KCrSe2 (space group No. 166) (at 600 K) was studied in r2SCAN, where its frequency ω at which the normalized cumulative κL reaches 50% equals 85 cm^-1 and its frequency ω at which the normalized cumulative κL reaches 90% equals 144 cm^-1. Within r2SCAN, Pr2Al3Ge4 (space group No. 64) is found to have a Pr 5d electron count per atom (filled states) of 2.3, an occupied Pr 5d band center relative to the Fermi level of -3.18 eV, an Al 3p electron count per atom (filled states) of 1.9, an occupied Al 3p band center relative to the Fermi level of -4.94 eV, a Ge 4s electron count per atom (filled states) of 1.4 and an occupied Ge 4s band center relative to the Fermi level of -8.79 eV. Within PET-OMat-S (machine-learned potential), CrCo2PdN (space group No. 123) (+2.4% uniaxial strain along [001], other dimensions held) is found to have an elastic strain energy of 4.832 meV/atom and a uniaxial stress (tension positive) of 5.446 GPa. Within r2SCAN, Pt2AlCrO8 (space group Immm) is found to have a bulk modulus K of 251 GPa. TlCdVF6 (space group Imma) was studied in HSE06, where its calculated direct gap Eg^dir equals 3.65 eV and its calculated band gap with SOC equals 3.64 eV. Within r2SCAN, RbEu(SeO4)2 (space group No. 12) is found to have a formation energy of -1.5 eV/atom. A F substitutional on Se (F_{Se}) in antifluorite Na2Se was studied in HSE06, where its (+/0) charge transition level above the VBM equals 2.66 eV and its (+/0) charge transition level below the CBM equals 0.39 eV. Within r2SCAN, Zr5Si3Bi (space group No. 193) is found to have an interband contribution to ε2 at 3 eV of 18 and an interband contribution to ε2 at 5 eV of 12. CdO (space group Fm-3m) was studied in r2SCAN, where its net spin moment equals 0.0 μ_B/atom. La2(CN2)NCl (space group No. 65) was studied in r2SCAN, where its avg. Bader charge (La) equals 1.99 e, its avg. Bader charge (C) equals 1.76 e, its avg. Bader charge (N) equals -1.65 e and its avg. Bader charge (Cl) equals -0.80 e. PbInTiI6 (space group No. 1) was studied in HSE06, where its magnitude of the largest Ti magnetic moment within atomic spheres equals 0.93 Bohr magnetons. Mo in dilute solid solution in NiPdSi2 (space group No. 11) was studied in r2SCAN (remark: it replaces Ni; with a chemical potential of -0.87 eV for the replaced atom), where its heat of solution with respect to the pure elemental solute equals 0.02 eV. Ta44PdB90 (space group No. 12) was studied in r2SCAN, where its cell volume per atom equals 9 Å³ per atom. Within PET-OMAD-S (machine-learned potential), Ti4Pt4Sn3Si (space group No. 215) is found to have a cell volume per atom of 19 Å³ per atom. Within r2SCAN+rVV10, Li2ThBr6 (space group P-31m) is found to have a Li–Br nearest-neighbor distance of 2.76 Å and a Th–Br nearest-neighbor distance of 2.84 Å. Ba8CaY3Cu12O24 (space group No. 12) was studied in r2SCAN+U, where its cell volume per atom equals 15 Å³ per atom.